Simulation summary

Task: estimate the r²SCAN+rVV10 result for Ba<sub>3</sub>AlO (space group Pm-3m, #221) (remark: metallic, and in good metals electrons carry most of the heat).
Answer: ratio of bulk modulus to shear modulus 2.07, longitudinal sound velocity v<sub>L</sub> 3.58 km/s, transverse sound velocity 1.94 km/s, mean acoustic wave velocity 2.17 km/s, θ<sub>D</sub> 203 K and amorphous limit of the lattice thermal conductivity 0.41 W/(m K)

Task: estimate the DFT-HSE06 result for the vacancy-La pair (Va<sub>Ca</sub>–La<sub>Ca</sub>) in calcium fluoride (space group Fm-3m, #225) (remark: the host may rearrange around La_Ca–v_Ca(+1); the host may rearrange around v_Ca(0)).
Answer: binding energy E<sub>b</sub> (La<sub>Ca</sub><sup>1+</sup> + Va<sub>Ca</sub><sup>0</sup> ⇌ (La<sub>Ca</sub>-Va<sub>Ca</sub>)<sup>1+</sup>, energy released on pairing) 0.38 eV

Q: What does PET-OMat-S (machine-learned potential) give for YMnCoGe<sub>2</sub> (space group F222, #22)?
A: The atomic volume is 16.6 Å³/atom.

Task: estimate the DFT-r2SCAN result for Ca<sub>4</sub>RuIr<sub>2</sub> (space group C2/m, #12).
Answer: average interband ε₂ between 800 and 2500 nm 9.5

Q: What does DFT-r2SCAN give for Sr<sub>4</sub>Al<sub>6</sub>O<sub>12</sub>Se (space group I-43m, #217) (remark: signs depend on the cell's orientation)?
A: The EO coefficient r41 is 1.06 pm/V.

Q: What does DFT-r2SCAN give for Zr<sub>2</sub>IrP (space group P2<sub>1</sub>/m, #11)?
A: The computed electronic band gap is 0.00 eV.

Q: What does DFT-r2SCAN give for Ba<sub>3</sub>RhGa<sub>3</sub> (space group C2/m, #12)?
A: The modulus of elasticity in shear is 11.6 GPa, the E-modulus is 30.3 GPa, the transverse contraction ratio is 0.31, the mass per unit volume is 5.60 g/cm^3, the bulk modulus (K) is 24.6 GPa and the A^U is 1.1.

Task: estimate the DFT-r2SCAN result for BaRhSbO6 (space group P312) (remark: without LO-TO splitting).
Answer: highest Γ-point phonon frequency 653 cm⁻¹